Computed values

1. Rb3RhClF5 in Cm, #8: r²SCAN unit cell volume 472.7 Å³, number of atoms in the cell 20